Calculated properties

Within r2SCAN+U, UYCl<sub>6</sub> (R-3) is found to have a sizes of spin moments (with spin-orbit coupling, U) of 2.62 μB and a net spin moment (with spin-orbit coupling) of 2.90 μB per formula unit.
AmLaCl<sub>6</sub> (P-6) was studied in r2SCAN+rVV10, where its sizes of spin moments (with spin-orbit coupling, Am) equals 5.64 μB and its net spin moment (with spin-orbit coupling) equals 5.83 μB per formula unit.